DFT (r2SCAN) predicts that La2VN2 (C2/m) has a magnetic moment per formula unit of 0.00 μB. DFT-PBE predicts that La3Ti4O12 (Amm2) has a total magnetic moment of 0.00 μB/formula unit. PBE+U predicts that SrLa₃Ni₂O₈ (Amm2) has a magnetic moment per formula unit of 3.00 μB. DFT (r2SCAN) gives TlW₂O₅N (Ima2) a magnetic moment of 0.00 μB/formula unit. r2SCAN+U predicts that MoO₃ (molybdenum trioxide) (P4/ncc) has a net magnetic moment per formula unit of 0.00 μB. DFT (r2SCAN) predicts that TiNi₄P₂ (P4₂/mnm) has a total magnetic moment of 0.71 μB per formula unit. DFT (r2SCAN) predicts that Co₂Ga₂Al (P3̄m1) (remark: the magnetic order is undecided) has a magnetic moment per formula unit of 1.13 μB. DFT (r2SCAN) gives HfV₃Al₁₂ (P4₂/mnm) a total spin moment of 0.94 μB per formula unit. HSE06+D3(BJ) predicts that VSe₂ (vanadium diselenide) (P6₃/mmc) (remark: other calculations of this phase find no net moment) has a total spin moment of 1.06 μB per formula unit. r2SCAN+rVV10 predicts that Mg₅In₄Ga₂O₈(PO₄)₄ (C2/m) has a net magnetic moment per formula unit of 0.00 μB. r2SCAN+rVV10 predicts that NiScAlS₄ (P4₁22) has a total spin moment of 0.00 μB/formula unit. DFT (r2SCAN) gives Ag2ZnSiS4 (Pc) a net magnetic moment of 0.00 μB/formula unit.